DFT results

| Formula | Symmetry | Theory | Refractive index in the long-wavelength limit | ε$_{inf}$ | Refractive index at 589 nm | Static electronic birefringence | Δn(589 nm) | Reciprocal dispersive power |
|---|---|---|---|---|---|---|---|---|
| NaLi$_2$NpCl$_6$ | R3 | r²SCAN shifted to the HSE06 gap | 1.68 | 2.83 | 1.70 | 0.005 | 0.008 | 45 |